Simulation summary

PBE gives Co3Fe2Mn2Ni (space group No. 123) (species: F2, start: crystal) (remark: the crystal is unstable) an energy given off on taking up F2 of 7.20 eV per molecule.